BIrPd (space group Fdd2); r²SCAN; rms displacement of Ir along the a axis at 298 K: 0.064 angstrom; rms vibrational amplitude of Ir in the b direction at 298 K: 0.058 angstrom; u_rms of Ir along c at 298 K: 0.060 angstrom; rms displacement of Pd along the a axis at 298 K: 0.085 angstrom; rms vibrational amplitude of Pd in the b direction at 298 K: 0.078 angstrom; u_rms of Pd along c at 298 K: 0.081 angstrom
As2Ba2CoO8 (space group P-1); r2SCAN+U; rms displacement of Ba along the a axis at 298 K: 0.108 angstrom; rms vibrational amplitude of Ba in the b direction at 298 K: 0.100 angstrom; u_rms of Ba along c at 298 K: 0.090 angstrom; rms displacement of Co along the a axis at 298 K: 0.087 angstrom; rms vibrational amplitude of Co in the b direction at 298 K: 0.099 angstrom; u_rms of Co along c at 298 K: 0.092 angstrom
rhombohedral chromium(III) selenide; r²SCAN; u_rms of Cr along c at 298 K: 0.082 angstrom; 298 K rms displacement ⟨u_⊥c²⟩^(1/2) of chromium atoms: 0.077 angstrom; u_rms of Se along c at 298 K: 0.088 angstrom; 298 K rms displacement ⟨u_⊥c²⟩^(1/2) of selenium atoms: 0.079 angstrom
BGaMg2O5 (space group Pbam); r²SCAN; rms displacement of Mg along the a axis at 298 K: 0.068 angstrom; rms vibrational amplitude of Mg in the b direction at 298 K: 0.065 angstrom; u_rms of Mg along c at 298 K: 0.070 angstrom; rms displacement of Ga along the a axis at 298 K: 0.057 angstrom; rms vibrational amplitude of Ga in the b direction at 298 K: 0.069 angstrom; u_rms of Ga along c at 298 K: 0.058 angstrom
Ca2Ge2O10TiZr (space group P-1); r²SCAN; rms displacement of Ca along the a axis at 298 K: 0.087 angstrom; rms vibrational amplitude of Ca in the b direction at 298 K: 0.081 angstrom; u_rms of Ca along c at 298 K: 0.135 angstrom; rms displacement of Zr along the a axis at 298 K: 0.074 angstrom; rms vibrational amplitude of Zr in the b direction at 298 K: 0.066 angstrom; u_rms of Zr along c at 298 K: 0.066 angstrom
Fe(N2H5)2(SO4)2 (space group P-1); r2SCAN+U+rVV10; rms displacement of O along the a axis at 298 K: 0.128 angstrom; rms vibrational amplitude of O in the b direction at 298 K: 0.124 angstrom
MgTiTeO6 (space group P-31c); r²SCAN; u_rms of O along c at 298 K: 0.076 angstrom; 298 K rms displacement ⟨u_⊥c²⟩^(1/2) of oxygen atoms: 0.074 angstrom
potassium orthogermanate (space group P-1); r²SCAN; rms displacement of K along the a axis at 298 K: 0.137 angstrom; rms vibrational amplitude of K in the b direction at 298 K: 0.142 angstrom; u_rms of K along c at 298 K: 0.150 angstrom; rms displacement of Ge along the a axis at 298 K: 0.102 angstrom; rms vibrational amplitude of Ge in the b direction at 298 K: 0.101 angstrom; u_rms of Ge along c at 298 K: 0.107 angstrom
Dy3NiGaS7 (space group P63); r²SCAN; u_rms of Dy along c at 298 K: 0.089 angstrom; 298 K rms displacement ⟨u_⊥c²⟩^(1/2) of dysprosium atoms: 0.090 angstrom; u_rms of Ni along c at 298 K: 0.092 angstrom; 298 K rms displacement ⟨u_⊥c²⟩^(1/2) of nickel atoms: 0.090 angstrom; u_rms of Ga along c at 298 K: 0.076 angstrom; 298 K rms displacement ⟨u_⊥c²⟩^(1/2) of gallium atoms: 0.092 angstrom
CdMg2S2Se (space group Cmc21); r2SCAN+rVV10; rms displacement of Se along the a axis at 298 K: 0.109 angstrom; rms vibrational amplitude of Se in the b direction at 298 K: 0.116 angstrom; u_rms of Se along c at 298 K: 0.125 angstrom; rms displacement of S along the a axis at 298 K: 0.113 angstrom; rms vibrational amplitude of S in the b direction at 298 K: 0.110 angstrom; u_rms of S along c at 298 K: 0.115 angstrom
MgPd2Sb2Zr (space group I-42d); r²SCAN; u_rms of Mg along c at 298 K: 0.098 angstrom; 298 K rms displacement ⟨u_⊥c²⟩^(1/2) of magnesium atoms: 0.100 angstrom; u_rms of Zr along c at 298 K: 0.071 angstrom; 298 K rms displacement ⟨u_⊥c²⟩^(1/2) of zirconium atoms: 0.070 angstrom; u_rms of Pd along c at 298 K: 0.080 angstrom; 298 K rms displacement ⟨u_⊥c²⟩^(1/2) of palladium atoms: 0.079 angstrom
Na4Cd2Si3O10 (space group C2/c); r²SCAN; rms displacement of Si along the a axis at 298 K: 0.080 angstrom; rms vibrational amplitude of Si in the b direction at 298 K: 0.074 angstrom; u_rms of Si along c at 298 K: 0.077 angstrom; rms displacement of O along the a axis at 298 K: 0.107 angstrom; rms vibrational amplitude of O in the b direction at 298 K: 0.104 angstrom; u_rms of O along c at 298 K: 0.106 angstrom
SrLaCuS3 (space group Pnma); r²SCAN; rms displacement of Sr along the a axis at 298 K: 0.099 angstrom; rms vibrational amplitude of Sr in the b direction at 298 K: 0.089 angstrom; u_rms of Sr along c at 298 K: 0.096 angstrom; rms displacement of La along the a axis at 298 K: 0.085 angstrom; rms vibrational amplitude of La in the b direction at 298 K: 0.079 angstrom; u_rms of La along c at 298 K: 0.087 angstrom
CaTe2O5 (space group P21/c); r²SCAN; rms displacement of Ca along the a axis at 298 K: 0.120 angstrom; rms vibrational amplitude of Ca in the b direction at 298 K: 0.105 angstrom; u_rms of Ca along c at 298 K: 0.095 angstrom; rms displacement of Te along the a axis at 298 K: 0.101 angstrom; rms vibrational amplitude of Te in the b direction at 298 K: 0.106 angstrom; u_rms of Te along c at 298 K: 0.101 angstrom
scheelite-type lutetium orthovanadate (space group I41/a); r²SCAN; u_rms of Lu along c at 298 K: 0.063 angstrom; 298 K rms displacement ⟨u_⊥c²⟩^(1/2) of lutetium atoms: 0.066 angstrom; u_rms of V along c at 298 K: 0.069 angstrom; 298 K rms displacement ⟨u_⊥c²⟩^(1/2) of vanadium atoms: 0.058 angstrom; u_rms of O along c at 298 K: 0.081 angstrom; 298 K rms displacement ⟨u_⊥c²⟩^(1/2) of oxygen atoms: 0.081 angstrom
gallium antimonate (space group Cmmm); r²SCAN; rms displacement of Ga along the a axis at 298 K: 0.061 angstrom; rms vibrational amplitude of Ga in the b direction at 298 K: 0.065 angstrom; u_rms of Ga along c at 298 K: 0.053 angstrom; rms displacement of Sb along the a axis at 298 K: 0.048 angstrom; rms vibrational amplitude of Sb in the b direction at 298 K: 0.059 angstrom; u_rms of Sb along c at 298 K: 0.043 angstrom
MgB2C2 (space group Pnnm); r²SCAN; rms displacement of Mg along the a axis at 298 K: 0.096 angstrom; rms vibrational amplitude of Mg in the b direction at 298 K: 0.072 angstrom; u_rms of Mg along c at 298 K: 0.061 angstrom; rms displacement of B along the a axis at 298 K: 0.055 angstrom; rms vibrational amplitude of B in the b direction at 298 K: 0.072 angstrom; u_rms of B along c at 298 K: 0.054 angstrom
CeB4O6(OH)2Cl (space group Cc); r2SCAN+U; rms displacement of Cl along the a axis at 298 K: 0.112 angstrom; rms vibrational amplitude of Cl in the b direction at 298 K: 0.122 angstrom; u_rms of Cl along c at 298 K: 0.093 angstrom
Cu2MgSiTe4 (space group I-42m); r2SCAN+rVV10; u_rms of Te along c at 298 K: 0.109 angstrom; 298 K rms displacement ⟨u_⊥c²⟩^(1/2) of tellurium atoms: 0.109 angstrom
MnNiP (space group P-62m); r²SCAN; u_rms of Mn along c at 298 K: 0.072 angstrom; 298 K rms displacement ⟨u_⊥c²⟩^(1/2) of manganese atoms: 0.077 angstrom; u_rms of Ni along c at 298 K: 0.078 angstrom; 298 K rms displacement ⟨u_⊥c²⟩^(1/2) of nickel atoms: 0.068 angstrom; u_rms of P along c at 298 K: 0.069 angstrom; 298 K rms displacement ⟨u_⊥c²⟩^(1/2) of phosphorus atoms: 0.067 angstrom
CuScOTe (space group P4/nmm); r²SCAN; u_rms of Cu along c at 298 K: 0.120 angstrom; 298 K rms displacement ⟨u_⊥c²⟩^(1/2) of copper atoms: 0.133 angstrom; u_rms of Sc along c at 298 K: 0.093 angstrom; 298 K rms displacement ⟨u_⊥c²⟩^(1/2) of scandium atoms: 0.083 angstrom; u_rms of O along c at 298 K: 0.096 angstrom; 298 K rms displacement ⟨u_⊥c²⟩^(1/2) of oxygen atoms: 0.077 angstrom
Na2LiGaAs2 (space group Cmce); r²SCAN; rms displacement of Na along the a axis at 298 K: 0.161 angstrom; rms vibrational amplitude of Na in the b direction at 298 K: 0.133 angstrom; u_rms of Na along c at 298 K: 0.143 angstrom; rms displacement of Li along the a axis at 298 K: 0.122 angstrom; rms vibrational amplitude of Li in the b direction at 298 K: 0.134 angstrom; u_rms of Li along c at 298 K: 0.122 angstrom
Hg3AsS4Br (space group P63mc); r²SCAN; u_rms of Br along c at 298 K: 0.148 angstrom; 298 K rms displacement ⟨u_⊥c²⟩^(1/2) of bromine atoms: 0.159 angstrom
S4SnZn2 (space group I-42m); r²SCAN; u_rms of Zn along c at 298 K: 0.112 angstrom; 298 K rms displacement ⟨u_⊥c²⟩^(1/2) of zinc atoms: 0.108 angstrom; u_rms of Sn along c at 298 K: 0.086 angstrom; 298 K rms displacement ⟨u_⊥c²⟩^(1/2) of tin atoms: 0.102 angstrom; u_rms of S along c at 298 K: 0.103 angstrom; 298 K rms displacement ⟨u_⊥c²⟩^(1/2) of sulfur atoms: 0.101 angstrom